compound; space group; theory; result
TeS; P2_12_12_1, No. 19; r2SCAN+rVV10; "elastic constant (C11) 25.8 GPa; elastic constant (C12) 2.4 GPa; elastic constant (C13) 7.7 GPa; elastic constant (C22) 11.2 GPa; elastic constant (C23) 10.9 GPa; elastic constant (C33) 20.3 GPa"
NiCr2Se4; C2/m, No. 12; r2SCAN; "elastic constant (C44) 56.9 GPa; elastic constant (C55) 46.2 GPa; elastic constant (C66) 31.0 GPa; elastic constant (C15) -8.2 GPa; elastic constant (C25) 13.7 GPa; elastic constant (C35) 5.9 GPa"
La2InAl3; Fmmm; r2SCAN; "elastic constant (C11) 79.3 GPa; elastic constant (C12) 32.9 GPa; elastic constant (C13) 32.9 GPa; elastic constant (C22) 146 GPa; elastic constant (C23) 40.1 GPa; elastic constant (C33) 146 GPa"
Ca3SbO6; R-3, No. 148; r2SCAN; "elastic constant (C11) 173 GPa; elastic constant (C12) 75.6 GPa; elastic constant (C13) 81.1 GPa; elastic constant (C33) 139 GPa; elastic constant (C44) 33.3 GPa; elastic constant (C14) 2.2 GPa"